C6 Co1 Mn22 [#225] / r2SCAN / calculated Eg: 0.0 eV
Li1 Nb1 O6 Te1 [#146] / HSE06 / calculated Eg: 3.9 eV
S2 Sr1 Te1 [#15] / HSE06 / calculated Eg: 1.5 eV
LaAl2Ge2, (11-20) film, about 8 Å thick, with Y for the outermost La / HSE06 / calculated Eg: 0.0 eV
O4 Pu1 Ta1 [#13] / HSE06 / calculated Eg: 3.1 eV
Y12ScC7 [R-3] / r2SCAN / calculated Eg: 0.0 eV
Br1 F2 Rb1 [#166], biaxially strained by -1.5% in the (0001) plane / vdW-DF3-opt1 / calculated Eg: 2.6 eV
Br2 Cu2 O4 Sr3 [#139] / HSE06 / calculated Eg: 2.4 eV
Al2 P1 Sb1 [#160], under an applied pressure of 4 GPa / LDA (remark: doubtful: the result may owe much to the strain of another method's geometry) / calculated Eg: 0.3 eV
Ga1 Se2 Tl1 [#140], (100)-oriented surface, thickness t = 8.0 Å / HSE06 / calculated Eg: 1.5 eV [lab value: bulk Ga1 Se2 Tl1 (monoclinic, C2/c): band gap 1.95 eV (indirect)]
Ba2 Hg1 O3 [#166] / HSE06 / calculated Eg: 3.5 eV
Cd1 O28 Ta8 Zn7 [#5], spin-unpolarized / r2SCANh / calculated Eg: 5.2 eV
S1 Zr2 [#62] / r2SCAN / calculated Eg: 0.0 eV
Mg1 Pu1 Rh1 Ru1 [#216] / r2SCAN / calculated Eg: 0.0 eV
Co1 Mn3 Sn8 [#89] / HSE06 / calculated Eg: 0.0 eV
Cu2ZnIn2Se5 [C2221] / HSE06 / calculated Eg: 1.0 eV